{"compound": "Al0.72Si0.28O1.64 glass", "method": "r²SCAN+rVV10", "remark": "a learned potential made the glass", "electronic dielectric constant": 2.64, "static dielectric constant": 7.24}
{"compound": "Fe4CaAs3", "space_group": "Pnma, no. 62", "method": "r²SCAN", "absorption of a small sphere in water (400 to 700 nm) [μm²/μm³]": 19, "absorption of a small sphere in water (700 to 1350 nm) [μm²/μm³]": 5.7}
{"compound": "Ga6Mg5 (1 5 1) surface", "space_group": "Cmmm, no. 65", "method": "r²SCAN", "work function [eV]": 3.91}
{"compound": "NiThSi", "space_group": "I4_1md, no. 109", "method": "r²SCAN", "phonon-limited resistivity at 300 K [μΩ cm]": 79.0}